In2AlSb2As (I-4m2, No. 119) by DFT (PBEsol) => bulk modulus 50 GPa
Rb2FeO3 (C2/c, No. 15), transition: Néel by r²SCAN+U fit to orders => mean-field Néel temperature by the fit to orders 252 K, Curie-Weiss temperature by the fit to orders -247 K, magnon bandwidth by the fit to orders 33 meV, magnon speed by the fit to orders 13.3 km/s
K6Gd4O9 (C2/m, No. 12) by r2SCAN meta-GGA => density 5.07 g/cm³, energy above competing phases 31 meV/atom, cohesive energy 5.07 eV/atom
ZrTi2S6 (P21/m) by r²SCAN+rVV10 => static permittivity 72.0
TlAgSe (P4/nmm, No. 129), without spin polarization by DFT (PBE) => calculated least direct gap 0.73 eV
K2LuReH6 (Fm-3m, No. 225) by r²SCAN+rVV10 => net moment 0.00 μB per atom
BaGa3Al (I-4m2, No. 119) by r2SCAN meta-GGA => density 5.54 g/cm³, energy above competing phases 7 meV/atom, cohesive energy 3.30 eV/atom, states at Fermi level 0.21 per eV per atom
LiSrH2I (I4mm, No. 107) by r2SCAN meta-GGA => highest vibration at Γ, without the longitudinal shift 990 cm⁻¹, frequency of the strongest infrared line 587 cm⁻¹, share of the strongest infrared line in the strength of all 45 %, strength of the strongest infrared line 2784 km/mol per formula unit, strength per volume of all the infrared lines 56.35 km/mol per Å³
CsBaSb (F-43m, No. 216) by r2SCAN meta-GGA => density 4.11 g/cm³, cohesive energy 2.61 eV/atom
Ta2Be3B (Pmm2) by r2SCAN meta-GGA => energy of formation -0.46 eV per atom
rock-salt SrS (Fm-3m) by HSE06 hybrid DFT => calculated band gap 3.46 eV [measured: band gap 4.1 eV (298 K)]
In5GaP2As4 (P1), Zn substituting for In (site 1 of 5), 1 in 10 by optB88-vdW => calculated gap between filled and empty levels 0.000 eV
europium(II) metasilicate (EuSiO3) (P2_12_12_1, No. 19) by r2SCAN meta-GGA => density 5.36 g/cm³, energy above competing phases 41 meV/atom, cohesive energy 6.23 eV/atom
cubic potassium fluorogermanate by r2SCAN meta-GGA => density 3.23 g/cm³, energy above competing phases 9 meV/atom, cohesive energy 4.20 eV/atom [measured: density 3.01 g/cm³ (cubic)]
ordered PtGe0.5Si0.5 (P4/mmm, No. 123) by r2SCAN meta-GGA => density of states within about 0.2 eV of the Fermi level 0.442 states/eV per atom, mean Fermi velocity 6.975 10⁵ m/s, Drude plasma energy (mean over directions) 6.628 eV, Drude plasma energy (in the basal plane) 6.689 eV, Drude plasma energy (along c) 6.504 eV, resistivity times mean free path, ρλ (mean over directions) 9.127 10⁻¹⁶ Ω m²
vacancy-ordered double perovskite cesium hexaiodotellurate, temperature: 300 by PET-OMAD, anharmonic (SCPH), static frequency at 300 K (on a structure that the potential relaxed and DFT didn't) => static frequency of the lowest optical mode at Γ at 300 K by SCPH in a learned potential 16 cm⁻¹